DFT results

Compound, Space group, Method, Result
tetragonal RbHf₂PCl₆, "P4/mmm, tetragonal", GGA-PBEsol, cell volume 241.3 Å³; number of atoms in the cell 10; volume per atom 24.13 Å³
trigonal AgCaYF₆, "P3, trigonal", mBEEF, cell volume (9 atoms) 118.8 Å³
cubic MnZnCo₄O₈, "F4̄3m, cubic", PBE+U, cell volume 553.3 Å³; number of atoms in the cell 56
orthorhombic Y₂Pt₃Si₂, "Pbam, orthorhombic", r²SCAN, cell volume 247.4 Å³; number of atoms in the cell 14
hexagonal LiBa₂CuSb₂, "P6̄m2, hexagonal", PET-OMat-S (machine-learned potential), cell volume (Z = 1) 184.8 Å³; volume per atom 30.80 Å³
Ba2C2Br, C2/c, GGA-PBEsol, cell volume (20 atoms) 535.0 Å³; volume per atom 26.75 Å³
monoclinic rhodium monosilicide (RhSi), "P2₁/c, monoclinic", PET-OMAD-S (machine-learned potential), cell volume 103.9 Å³; number of atoms in the cell 8
rhombohedral Sc₃B₄, "R3̄m, rhombohedral", r²SCAN+rVV10, "cell volume (hexagonal axes, 21 atoms) 254.5 Å³; volume per atom 12.12 Å³"
orthorhombic NaAuP, "Cmce, orthorhombic", r²SCAN+rVV10, cell volume 510.7 Å³; number of formula units Z 8; volume per atom 21.28 Å³
monoclinic Pb₃Zn₂SeTe₄, "C2/m, monoclinic", GGA-PBEsol, cell volume 597.7 Å³; number of atoms in the cell 20; volume per atom 29.89 Å³
monoclinic Zr₂ON₂, "C2/m, monoclinic", r²SCAN, cell volume 365.4 Å³; number of atoms in the cell 30
trigonal Zn₃Se₂Te, "P3m1, trigonal", r²SCAN+SOC, cell volume (Z = 2) 296.1 Å³
hexagonal Sr₄Gd₃Cu₃, "P6₃mc, hexagonal", PBE+U, cell volume (Z = 2) 656.8 Å³
tetragonal Ti₂NiPt, "P4mm, tetragonal", r²SCAN, cell volume 59.08 Å³; number of atoms in the cell 4
trigonal YAgS₂, "P3m1, trigonal", HSE06, cell volume 93.97 Å³; number of formula units Z 1
trigonal SrMg₂O₃, "P3̄m1, trigonal", r²SCAN, cell volume (6 atoms) 69.90 Å³
orthorhombic Rh₂NiCuAl₄, "Amm2, orthorhombic", SevenNet-l3i5 (machine-learned potential), cell volume 210.8 Å³; number of atoms in the cell 16
rhombohedral Sc₅P₄Sb, "R3̄m, rhombohedral", SevenNet-l3i5 (machine-learned potential), cell volume (hexagonal axes) 597.8 Å³; number of formula units Z 3
cubic Ce₂FeAl₆, "Fm3̄m, cubic", r²SCAN, cell volume (Z = 4) 694.1 Å³
orthorhombic SnPtO₄, "Cmmm, orthorhombic", optB86b-vdW, cell volume 140.8 Å³; number of atoms in the cell 12; volume per atom 11.74 Å³
cubic antiperovskite Ca₃GeO, "Pm3̄m, cubic", r²SCAN, cell volume (Z = 1) 104.1 Å³
tetragonal KLaZrSnO₆, "I4/mmm, tetragonal", r²SCAN+D3(BJ)-ATM, cell volume (40 atoms) 545.9 Å³; volume per atom 13.65 Å³
triclinic ErNi₂ScO₅, "P1̄, triclinic", r²SCAN+U, cell volume 380.5 Å³; number of formula units Z 4; volume per atom 10.57 Å³
cubic niobium-three-tin, -, LDA, cell volume 142.5 Å³; number of formula units Z 2